Simulation summary

[HSE06+SOC] IrSbS4 (C2/m), conduction electrons: highest power factor over relaxation time (300 K) = 19 ×10¹⁰ W/(m K² s), highest power factor over relaxation time (600 K) = 41 ×10¹⁰ W/(m K² s), highest power factor over relaxation time (900 K) = 54 ×10¹⁰ W/(m K² s)
[r²SCAN] Mg4Pd5In (P4/mmm): unscreened plasma energy of free electrons = 7.11 eV, least unscreened plasma energy over polarisations = 6.76 eV, lowest plasmon = 12.19 eV, plasmonic quality −ε1/ε2 at 633 nm = 1.4, sunlight absorbed by an opaque piece = 24 %, daylight through a 10 nm film = 47 %
[r²SCAN] RbV2O6H (C2/c): electrons per atom (filled shells, H 1s) = 0.3, band centre from the valence band top (filled shells, H 1s) = -6.09 eV
[r²SCAN] AgSi2AsP2 (Cc): volume = 20.2 Å³ per atom
[DFT-LDA] Nb6InSn (Pm-3): density of states within about 0.2 eV of the Fermi level = 1.543 states/eV per atom
[WC] ordered Ti5Zn4In0.5Ga0.5 (I4/mmm): calculated band gap = 0.00 eV
[rVV10] NbWS3Se (P2_1/m), two-dimensional crystal, 2-layer slab: cleavage energy = 0.48 J/m²
[r²SCAN] Sc3AuIn2 (P4/mmm): shear modulus = 38.8 GPa, Young's modulus = 100 GPa, Poisson ratio = 0.29, density = 7.25 g/cm³, hydrostatic bulk modulus = 81.2 GPa, universal anisotropy index = 1.2
[r²SCAN] ScMg14Zn (P4/mmm): states at the Fermi level per eV per atom of its element (Sc 3d) = 1.29, states at the Fermi level per eV per atom of its element (Zn 3d) = 0.004
[r²SCAN] Cs3Ag2F9 (P-3m1): volume = 19.2 Å³ per atom
[r²SCAN] Ru2MoAl (P4/mmm): interband ε2 (3 eV) = 26, interband ε2 (5 eV) = 10
[r2SCAN+rVV10 with HSE06 band edges] rhombohedral MgB9N(0001)/rhombohedral LaAlO3(0001) interface: valence offset (film less substrate) = 2.49 eV, conduction offset (film less substrate) = -0.397 eV
[r²SCAN] CuScOTe (P4/nmm): formation energy = -1.86 eV per atom
[r2SCAN+U shifted to the HSE06 gap] CaV(CO3)2 (R-3): refractive index at 589 nm (across c) = 1.82, refractive index at 589 nm (along c) = 1.60
[HSE12] TiNb2Ga4 (I4/mmm), vanadium substituting for Ti, 1 in every 4 substituted (remark: doubtful: the cell isn't fully relaxed): density of states within about 0.4 eV of the Fermi level = 0.226 states/eV per atom, spin polarisation near the Fermi level = 6.23 %, net spin moment of the cell = 1.548 μB, largest spin moment on one atom = 2.782 μB
[BLYP] 1T-ZrS2 (P-3m1) (remark: it relaxed far from the starting structure): volume = 44.6 Å³ per atom
[r2SCAN+rVV10] cubic AuZn(110)/tetragonal Li2CN2(213) junction: shortest distance across = 2.05 Å, interface dipole = 0.993 eV
[HSE] melt-quenched amorphous Si2N2O, Cu in an interstitial position (remark: this method failed its lab check in oxides; a learned potential made the glass): standard deviation over sites of the transition level above valence band (+2/+1) = 0.27 eV, standard deviation over sites of the transition level above valence band (+1/0) = 0.40 eV, standard deviation over sites of the transition level above valence band (0/-1) = 0.69 eV, standard deviation over sites of the transition level above valence band (+1/-1) = 0.51 eV
[HSE] ordered Cd0.2Zn0.8S0.4Se0.6 (Imm2), -2% (100) biaxial strain: mean electron effective mass = 0.16 electron masses
[r²SCAN] Sr2Pd6P (C2/m): field gradient Vzz (Sr) = 1.69 ×10²¹ V/m², field gradient's asymmetry (Sr) = 0.31, quadrupole coupling size (Sr) = 12.4 MHz, highest NQR line (Sr) = 2.06 MHz, field gradient Vzz (P) = -2.46 ×10²¹ V/m², field gradient's asymmetry (P) = 0.68
[r2SCAN+rVV10] Ba2Te3O8 (C2/c): elastic constant (C44) = 4.8 GPa, elastic constant (C55) = 9.6 GPa, elastic constant (C66) = 5.1 GPa, elastic constant (C15) = 2.3 GPa, elastic constant (C25) = -0.7 GPa, elastic constant (C35) = -4.2 GPa
[r²SCAN] NbPd6Ag (P4/mmm): elastic constant (C11) = 226 GPa, elastic constant (C12) = 166 GPa, elastic constant (C13) = 149 GPa, elastic constant (C33) = 227 GPa, elastic constant (C44) = 88.9 GPa, elastic constant (C66) = 99.4 GPa
[r2SCAN with HSE06 band edges] NiSb2/3C-SiC(110) contact (remark: this method failed its lab check): electron barrier = 0.64 eV, hole barrier = 1.58 eV
[r²SCAN] CaZnBi2 (I4/mmm): volume = 27.8 Å³ per atom
[r²SCAN] CsCrO3(OH) (P2_1/c): electron mass (at 2° from c) = 3.7 m_e, electron mass (along b) = 4.5 m_e, electron mass (at 2° from the normal to the bc plane) = 42 m_e
[r2SCAN+rVV10] La6PtP2Se3 (C2/m): elastic constant (C46) = -8.0 GPa
[r2SCAN with HSE06 band edges] chalcopyrite CuInS2, missing Cu atom, at the allowed chemical potentials that minimize its formation energy: formation energy with Fermi level at valence band top (charge 0) = 0.79 eV, formation energy with Fermi level at valence band top (charge -1) = 0.85 eV
[r²SCAN] Sc4MgIr2 (R-3m): nearest neighbours (Sc–Ir) = 2.67 Å, nearest neighbours (Sc–Mg) = 2.91 Å
[r²SCAN] Hf2MoRu (P4/mmm): mean Bader basin volume (Hf) = 13.8 Å³, mean Bader basin volume (Mo) = 20.3 Å³, mean Bader basin volume (Ru) = 21.8 Å³
[r²SCAN] BaCuP2O7 (P-1), (010)-oriented surface, terminated by 2 O, with Cu beneath: surface energy = 0.25 J/m²
[r²SCAN] TaMn2B4 (Immm): density = 8.99 g/cm³, energy above competing phases = -13 meV/atom, cohesive energy = 6.20 eV/atom, states at Fermi level = 0.24 per eV per atom
[r2SCAN+U] NbMoO4 (I41md): density = 5.82 g/cm³, energy above competing phases = -43 meV/atom